Computed values

rhombohedral InSiTe (R-3m), vacancy on the Si sublattice, in the growth limit that most favours this defect; r2SCAN+rVV10 with HSE06 band edges (remark: further charges may be stable); E_form (EF at midgap): 1.02 eV
tetragonal ordered InAs0.5P0.5 (I-42d), Mg replacing In, in the growth limit that most favours this defect; r2SCAN+rVV10 with HSE06 band edges; E_form (EF at midgap): 0.60 eV
orthorhombic LiCa7Ge3H3 (Pnma), vacancy on the Ca sublattice, Wyckoff 8d, x = 0.09, y = 0.11, z = 0.94, optimal growth conditions for forming this defect; r2SCAN with HSE06 band edges (remark: further charges may be stable); E_form (EF at midgap): 1.08 eV
Zr3Sn2Se8 (C2/m), Nb on Zr's site, site 4h at 0 0.26 0.5, in the growth that favours it most; r2SCAN+rVV10 with HSE06 band edges; E_form (EF at midgap): 0.57 eV
rhombohedral Y3IrO6 (R-3), vacancy on the Y sublattice, in the growth limit that most favours this defect; r2SCAN with HSE06 band edges (remark: further charges may be stable); E_form (EF at midgap): -0.55 eV
rhombohedral ordered Hg0.5Cd0.5O (R-3m), N replacing O, atomic chemical potentials pinned by the products of host decomposition; r2SCAN with HSE06 band edges; E_form (EF at midgap): 4.25 eV
tetragonal perovskite SrZrO3, Sm replacing Sr, in the growth limit that most favours this defect; r2SCAN with HSE06 band edges (remark: The perfect crystal gains by a distortion that a defect or a carrier set off in another calculation, so it is probably unstable at 0 K, and these numbers are for the undistorted form); E_form (EF at midgap): -1.66 eV
Ba3Si2As4 (C2/c), Ba vacancy, site 4e at 0 0.06 0.25, in the growth that favours it most; r2SCAN+rVV10 with HSE06 band edges; E_form (EF at midgap): 2.15 eV
hexagonal Zr2N2Se (P6_3/mmc), antisite Se on the N sublattice, in the growth limit that most favours this defect; r2SCAN with HSE06 band edges; E_form (EF at midgap): 2.43 eV
orthorhombic Be2PN3 (Cmc2_1), Li interstitial defect, in the growth limit that most favours this defect; r2SCAN with HSE06 band edges (remark: further charges may be stable); E_form (EF at midgap): 2.49 eV
cubic ordered ZnSe0.875S0.125 (F-43m), N replacing S, in the growth limit that most favours this defect; r2SCAN with HSE06 band edges; E_form (EF at midgap): 1.63 eV
monoclinic La(CN2)Cl (P2_1/m), Zr replacing La, atomic chemical potentials pinned by the products of host decomposition; r2SCAN with HSE06 band edges; E_form (EF at midgap): 2.77 eV
monoclinic Ba2Sn3O8 (C2/m), F replacing O, 4i site at (0.4, 0, 0.52), under the growth conditions most favorable for the defect; r2SCAN with HSE06 band edges; E_form (EF at midgap): -0.23 eV
tetragonal PbTiO3, Cr interstitial defect, in the growth limit that most favours this defect; r2SCAN with HSE06 band edges (remark: further charges may be stable); E_form (EF at midgap): 1.87 eV
sinoite (Si2ON2), Si self-interstitial, in the growth limit that most favours this defect; r2SCAN with HSE06 band edges; E_form (EF at midgap): 5.45 eV
orthorhombic TlLaGeSe4 (Pbca), Zr replacing La, in the growth limit that most favours this defect; r2SCAN+rVV10 with HSE06 band edges; E_form (EF at midgap): 0.89 eV